Computed values

* monoclinic BaAgBSe3 (C2/m): r²SCAN+rVV10 convex hull distance ΔE_hull 52 meV atom⁻¹, cohesive energy per atom 4.20 eV atom⁻¹, theoretical density 5.37 g/cc
* LiV3O(PO4)3 (P21/m): r²SCAN+U convex hull distance ΔE_hull 34 meV atom⁻¹, theoretical density 3.20 g/cc
* triclinic TlVHCl6 (P1): r²SCAN+U+rVV10 convex hull distance ΔE_hull 66 meV atom⁻¹, theoretical density 3.40 g/cc, ΔEf with SOC -1.037 eV atom⁻¹
* Mg2SiO4 (Fd-3m): DFT-r2SCAN convex hull distance ΔE_hull 55 meV atom⁻¹, cohesive energy per atom 5.80 eV atom⁻¹, theoretical density 3.57 g/cc; vs lab value: density 3.55 g/cm³ (ringwoodite (γ, spinel))
* orthorhombic praseodymium cuprate (Cmce): r²SCAN+U (remark: 4f levels left out) convex hull distance ΔE_hull 24 meV atom⁻¹, theoretical density 7.27 g/cc, net magnetisation without the 4f contribution 0.00 μB per formula unit
* triclinic CdCr2(P2O7)2 (P-1): r²SCAN+U convex hull distance ΔE_hull 0.0 meV atom⁻¹, theoretical density 3.86 g/cc
* C8H20Cl4MoO2 (P21/c): r²SCAN+rVV10 convex hull distance ΔE_hull 88 meV atom⁻¹, cohesive energy per atom 4.01 eV atom⁻¹, theoretical density 1.82 g/cc
* cubic cesium lithium cerium bromide (Cs2LiCeBr6) (Fm-3m): r²SCAN+U convex hull distance ΔE_hull 1 meV atom⁻¹, theoretical density 4.13 g/cc